First-principles data

With r²SCAN, we obtain for Si: silicon with 1 P and 2 Sb added, and 4 Si removed, in charge state +2, structure ee7ad8 an energy relative to the starting structure of -0.42 eV.